DFT results

delafossite GaCuO$_{2}$ (space group R-3m)
functional: Boltzmann equation in r2SCAN+U
coherence fraction κ$_{C}$/κ$_{L}$ at room temperature (r2SCAN+U, BTE): 1.00 %
κ$_{L}$,max/κ$_{L}$,min at room temperature from the r²SCAN+U phonon BTE: 1.70
lattice thermal conductivity along the least conductive direction at room temperature (BTE, r2SCAN+U): 23.45 W/(m K)
average frequency-normalised phonon broadening at room temperature from r2SCAN+U Boltzmann transport calculations: 1.90 %
isotropically averaged lattice contribution to the thermal conductivity at room temperature (DFT+U, r2SCAN functional): 28.96 W/(m K)